DFT results

* MnRh2S4 in I4_1/amd: SOGGA11 largest spin moment on one atom 3.918 μB
* BeMn3Te4 in P-4m2, at the lattice parameters of BeZn3Te4: r2SCAN largest spin moment on one atom 4.426 μB, density of states within about 0.2 eV of the Fermi level 0.082 states/eV per atom, spin polarisation near the Fermi level -66.27 %
* MnGaP2O8 in C2, at the lattice parameters of AlGaP2O8: r2SCAN largest spin moment on one atom 3.373 μB
* NiSiO3 (nickel metasilicate) in R-3: TASK largest spin moment on one atom 1.695 μB
* Mn4HgSeTe4 in I-4, at the lattice parameters of Cd4HgSeTe4: r2SCAN largest spin moment on one atom 4.601 μB
* K2RuF6 in P-3m1: HSE06 largest spin moment on one atom 1.657 μB
* Cu2FeSiSe4 in Fmm2: OFR2 largest spin moment on one atom 3.123 μB
* LiFeBr4 in I-4, at the lattice parameters of LiFeCl4: LAK largest spin moment on one atom 3.868 μB
* MnSe (manganese selenide) in Pmm2: WC largest spin moment on one atom 3.956 μB
* GdTaO4 in P2/c: PBEsol+U largest spin moment on one atom 6.848 μB
* MnNiCu2 in I-4m2, (100) face, slab thickness = 5.4 Å: r2SCAN+rVV10 largest spin moment on one atom 4.222 μB
* ZrV2O4 in Imma, at the lattice parameters of TiV2O4: r2SCAN largest spin moment on one atom 2.170 μB